Calculated properties

1. InN, N self-interstitial, chemical potentials set by the host's decomposition products: r2SCAN with HSE06 band edges (remark: further charges may be stable) charge-state +3 formation energy (EF at the VB maximum) 1.24 eV, charge-state +2 formation energy (EF at the VB maximum) 1.34 eV, charge-state +1 formation energy (EF at the VB maximum) 1.89 eV
2. NaBaP3O9 (P212121), N on O's site, site 4a at 0.08 0.4 0.78, in the growth that favours it most: r2SCAN with HSE06 band edges charge-state 0 formation energy (EF at the VB maximum) 2.15 eV, charge-state -1 formation energy (EF at the VB maximum) 4.66 eV
3. Zn7MgSe8 (F-43m, No. 216), H interstitial defect, in the growth limit that most favours this defect: r2SCAN with HSE06 band edges charge-state +1 formation energy (EF at the VB maximum) 0.73 eV, charge-state -1 formation energy (EF at the VB maximum) 3.95 eV
4. B1 CdO, Li replacing Cd, in the growth limit that most favours this defect: r2SCAN with HSE06 band edges (remark: further charges may be stable) charge-state +1 formation energy (EF at the VB maximum) 1.77 eV, charge-state -1 formation energy (EF at the VB maximum) 1.94 eV
5. AgCaP (P-62m, No. 189), O replacing P, Wyckoff position 2d (1/3, 2/3, 0.5), most favorable growth conditions for the defect: r2SCAN with HSE06 band edges charge-state +1 formation energy (EF at the VB maximum) 3.04 eV, charge-state 0 formation energy (EF at the VB maximum) 3.18 eV
6. MoMgTeO6 (P21212, No. 18), Cr replacing Mg, in the growth limit that most favours this defect: r2SCAN+rVV10 with HSE06 band edges (remark: further charges may be stable) charge-state +3 formation energy (EF at the VB maximum) -3.40 eV, charge-state +2 formation energy (EF at the VB maximum) -2.70 eV, charge-state +1 formation energy (EF at the VB maximum) -2.04 eV, charge-state 0 formation energy (EF at the VB maximum) 1.54 eV
7. CuDy3GeSe7 (P63, No. 173), missing Dy atom, in the growth limit that most favours this defect: r2SCAN with HSE06 band edges (remark: further charges may be stable) charge-state +3 formation energy (EF at the VB maximum) 2.84 eV, charge-state +1 formation energy (EF at the VB maximum) 2.42 eV, charge-state -1 formation energy (EF at the VB maximum) 3.55 eV, charge-state -2 formation energy (EF at the VB maximum) 3.65 eV, charge-state -3 formation energy (EF at the VB maximum) 4.67 eV
8. Sb2S3 (C2/m), S vacancy, site 4i at 0.43 0 0.66, in the growth that favours it most: r2SCAN+rVV10 with HSE06 band edges charge-state +2 formation energy (EF at the VB maximum) -0.83 eV
9. Li2O2 (C2/m, No. 12), missing O atom, chemical potentials set by the host's decomposition products: r2SCAN with HSE06 band edges charge-state 0 formation energy (EF at the VB maximum) 0.71 eV, charge-state -1 formation energy (EF at the VB maximum) 3.34 eV
10. Sc2Se3O10 (P21/c, No. 14), F replacing O, Wyckoff 4e, x = 0.23, y = 0.53, z = 0.48, equilibrated with the competing phases the compound would decompose into: r2SCAN with HSE06 band edges charge-state +1 formation energy (EF at the VB maximum) -1.01 eV, charge-state 0 formation energy (EF at the VB maximum) 1.69 eV, charge-state -1 formation energy (EF at the VB maximum) 5.02 eV
11. CuAu-type GaInP2, Ga-on-In antisite defect, in the growth limit that most favours this defect: r2SCAN with HSE06 band edges charge-state 0 formation energy (EF at the VB maximum) -0.01 eV
12. BaGeTeO6 (P-6c2, No. 188), missing Ba atom, in the growth limit that most favours this defect: r2SCAN with HSE06 band edges charge-state +2 formation energy (EF at the VB maximum) 2.46 eV, charge-state +1 formation energy (EF at the VB maximum) 4.53 eV, charge-state -1 formation energy (EF at the VB maximum) 6.40 eV, charge-state -2 formation energy (EF at the VB maximum) 8.26 eV
13. AlIn3O6 (R-3, No. 148), Al self-interstitial, in the growth limit that most favours this defect: r2SCAN with HSE06 band edges (remark: further charges may be stable) charge-state +3 formation energy (EF at the VB maximum) -4.92 eV
14. AgZn2AlTe4 (I-42m), Mg on Al's site, in the growth that favours it most: r2SCAN+rVV10 with HSE06 band edges charge-state 0 formation energy (EF at the VB maximum) 1.09 eV, charge-state -1 formation energy (EF at the VB maximum) 1.15 eV
15. BeCu2SiTe4 (I-42m, No. 121), Li replacing Be, in the growth limit that most favours this defect: r2SCAN+rVV10 with HSE06 band edges charge-state 0 formation energy (EF at the VB maximum) 0.30 eV, charge-state -1 formation energy (EF at the VB maximum) 0.33 eV
16. Sm(IO3)3 (P21/c), N on O's site, site 4e at 0.36 0.66 0.05, in equilibrium with the phases into which the crystal would decompose: r2SCAN with HSE06 band edges charge-state +3 formation energy (EF at the VB maximum) 1.10 eV, charge-state +2 formation energy (EF at the VB maximum) 1.40 eV, charge-state 0 formation energy (EF at the VB maximum) 4.86 eV, charge-state -1 formation energy (EF at the VB maximum) 7.62 eV
17. aragonite CaCO3 (Pnma), La on Ca's site, in the growth that favours it most: r2SCAN with HSE06 band edges (remark: further charges may be stable) charge-state +1 formation energy (EF at the VB maximum) -2.91 eV, charge-state 0 formation energy (EF at the VB maximum) 2.18 eV, charge-state -1 formation energy (EF at the VB maximum) 5.63 eV
18. YMgInS4 (Imma), Cr on Mg's site, in the growth that favours it most: r2SCAN with HSE06 band edges (remark: further charges may be stable) charge-state +1 formation energy (EF at the VB maximum) -1.48 eV
19. ZnHgSe2 (I-42d, No. 122), missing Hg atom, in the growth limit that most favours this defect: r2SCAN+rVV10 with HSE06 band edges charge-state +2 formation energy (EF at the VB maximum) 1.53 eV, charge-state +1 formation energy (EF at the VB maximum) 2.46 eV, charge-state 0 formation energy (EF at the VB maximum) 1.77 eV, charge-state -1 formation energy (EF at the VB maximum) 2.04 eV, charge-state -2 formation energy (EF at the VB maximum) 2.38 eV
20. SnHgCu2Te4 (I-42m, No. 121), missing Cu atom, in the growth limit that most favours this defect: r2SCAN+rVV10 with HSE06 band edges charge-state 0 formation energy (EF at the VB maximum) 0.37 eV, charge-state -1 formation energy (EF at the VB maximum) 0.39 eV
21. InAsS4 (I-4, No. 82), Sn replacing In, in the growth limit that most favours this defect: r2SCAN+rVV10 with HSE06 band edges (remark: further charges may be stable) charge-state +1 formation energy (EF at the VB maximum) -0.87 eV, charge-state 0 formation energy (EF at the VB maximum) 1.13 eV, charge-state -1 formation energy (EF at the VB maximum) 3.03 eV
22. Mg2GeO4 (Fd-3m, No. 227), missing O atom, in the growth limit that most favours this defect: r2SCAN with HSE06 band edges (remark: further charges may be stable) charge-state +2 formation energy (EF at the VB maximum) -2.82 eV, charge-state +1 formation energy (EF at the VB maximum) -0.70 eV, charge-state 0 formation energy (EF at the VB maximum) 1.85 eV
23. PtS2 (R-3m, No. 166), F replacing S, in the growth limit that most favours this defect: r2SCAN+rVV10 with HSE06 band edges charge-state +1 formation energy (EF at the VB maximum) 0.20 eV, charge-state 0 formation energy (EF at the VB maximum) 1.21 eV, charge-state -1 formation energy (EF at the VB maximum) 2.67 eV, charge-state -2 formation energy (EF at the VB maximum) 4.63 eV, charge-state -3 formation energy (EF at the VB maximum) 6.83 eV
24. La2NBr2F (Ibam), La vacancy, in the growth that favours it most: r2SCAN with HSE06 band edges (remark: further charges may be stable) charge-state +3 formation energy (EF at the VB maximum) -0.55 eV, charge-state +2 formation energy (EF at the VB maximum) 0.45 eV, charge-state +1 formation energy (EF at the VB maximum) 2.30 eV, charge-state 0 formation energy (EF at the VB maximum) 4.38 eV, charge-state -1 formation energy (EF at the VB maximum) 6.79 eV
25. Mg2TeSe (P3m1, No. 156), Te self-interstitial, in the growth limit that most favours this defect: r2SCAN+rVV10 with HSE06 band edges charge-state +3 formation energy (EF at the VB maximum) 1.54 eV, charge-state +2 formation energy (EF at the VB maximum) 1.24 eV, charge-state +1 formation energy (EF at the VB maximum) 1.49 eV, charge-state 0 formation energy (EF at the VB maximum) 2.03 eV, charge-state -1 formation energy (EF at the VB maximum) 4.39 eV
26. LaAs2P3 (P21/m, No. 11), missing P atom, 2e (0.28, 0.25, 0.93), under optimal growth conditions for forming this defect: r2SCAN with HSE06 band edges charge-state 0 formation energy (EF at the VB maximum) 0.73 eV, charge-state -1 formation energy (EF at the VB maximum) 0.75 eV
27. 3R-MoSeS, Se self-interstitial, in the growth limit that most favours this defect: r2SCAN+rVV10 with HSE06 band edges charge-state +2 formation energy (EF at the VB maximum) 4.28 eV, charge-state +1 formation energy (EF at the VB maximum) 3.88 eV, charge-state -2 formation energy (EF at the VB maximum) 7.09 eV
28. Ba2MgBi2 (Cmc21), interstitial Mg, in the growth that favours it most: r2SCAN+rVV10 with HSE06 band edges (remark: further charges may be stable) charge-state +2 formation energy (EF at the VB maximum) -0.45 eV, charge-state +1 formation energy (EF at the VB maximum) 0.37 eV
29. HgAg2SiSe2S2 (Fmm2, No. 42), missing S atom, in the growth limit that most favours this defect: r2SCAN with HSE06 band edges (remark: further charges may be stable) charge-state +2 formation energy (EF at the VB maximum) 0.69 eV, charge-state +1 formation energy (EF at the VB maximum) 1.64 eV, charge-state 0 formation energy (EF at the VB maximum) 1.52 eV
30. GeO (Pca21, No. 29), Er replacing Ge, in the growth limit that most favours this defect: r2SCAN+rVV10 with HSE06 band edges (remark: further charges may be stable) charge-state +1 formation energy (EF at the VB maximum) 1.64 eV, charge-state -1 formation energy (EF at the VB maximum) 4.77 eV, charge-state -2 formation energy (EF at the VB maximum) 6.79 eV
31. PbUO4 (Pbcm), O vacancy, site 8e at 0.3 0.09 0.58, in the growth that favours it most: r2SCAN with HSE06 band edges (remark: further charges may be stable) charge-state +2 formation energy (EF at the VB maximum) -2.40 eV, charge-state +1 formation energy (EF at the VB maximum) -0.89 eV
32. orthorhombic ZrPbO3, H interstitial defect, in the growth limit that most favours this defect: r2SCAN with HSE06 band edges (remark: further charges may be stable) charge-state +1 formation energy (EF at the VB maximum) -1.17 eV, charge-state -1 formation energy (EF at the VB maximum) 4.71 eV